With r2SCAN meta-GGA, we obtain for VOs [Pm-3m] a cell volume V of 27.06 Å³ and a number of atoms in the cell of 2. With r2SCAN meta-GGA, we obtain for the barium zirconium ruthenium oxide Ba$_{3}$ZrRuO$_{7}$ [I4mm, #107] a cell volume V (24 atoms) of 366.2 Å³. Calculations on CSi$_{11}$ [Cm, #8] with DFT (PBEsol) yield a cell volume V of 434.9 Å³, a number of atoms in the cell of 24 and a volume per atom of 18.12 Å³. Calculations on BaTeO$_{2}$(SO$_{4}$) [P2$_{1}$, #4] with r2SCAN meta-GGA yield a cell volume V (72 atoms) of 1107 Å³.